Calculated properties

Compound & Space group & Method & Remark & Net moment per formula unit [μB] \\
\hline
Nd$_2$SrO$_4$ & Fd-3m & DFT-r2SCAN & 4f moments left out & 0.00 \\
SnCu$_2$RbF$_8$ & P-1 & DFT-r2SCAN & - & 1.00 \\
Cd$_4$SiAs$_4$ & P2$_1$ & r2SCAN+rVV10 & - & 0.00 \\
CuCo3O4 & C2/m & r2SCAN+U & - & 0.00 \\
CsPt2P2 & I4/mmm & DFT-r2SCAN & - & 0.00 \\
Ga$_3$Co$_{10}$La & Fmm2 & DFT-PBE & - & 11.66 \\
Al3Sn2F17 & Cm & DFT-r2SCAN & - & 0.00 \\
Ta3TiMn8Al4 & Pm-3m & BLYP & another spin order may be lower & 8.95 \\
MgRb$_2$SiTe$_4$ & I-42m & DFT-r2SCAN & - & 0.00 \\
monoclinic Eu$_2$ScSbO$_6$ & No. 12 & DFT-r2SCAN & - & 14.0 \\
AlBO$_3$ & Imm2 & DFT-r2SCAN & - & 0.00 \\
Cu2SiO3 & Cmc21 & DFT-r2SCAN & - & 0.00 \\
Al$_{24}$SnGe$_4$TcO$_{48}$ & C2/m & DFT-r2SCAN & the magnetic order is undecided & 3.00 \\
PbCoGe & F-43m & DFT-r2SCAN & - & 0.00 \\
IrMnMgO$_6$ & P312 & DFT-r2SCAN & - & 0.00 \\
CuOsF6 & P-31c & r2SCAN+U & - & 3.00 \\
Dy$_2$TeO$_6$ & P321 & DFT-r2SCAN & 4f moments left out & 0.00 \\
KSi$_2$N$_3$ & Cmc2$_1$ & DFT-HSE06 & - & 0.00 \\
BaGa2GeSe6 & P1 & HSEsol & - & 0.00 \\
Ca2MnO3Cl & P4/nmm & r2SCAN+U+rVV10 & - & 0.00 \\
NiAs-type CrTe & - & HSEsol & - & 4.00 \\
Zr6Cr3Ir2Au & Cmmm & AM05 & another spin order may be lower & 2.51 \\
Sc$_2$CO & I4$_1$/amd & DFT-r2SCAN & - & 0.00 \\
Pb$_6$LaCa & Fm-3m & DFT-r2SCAN & - & 0.00 \\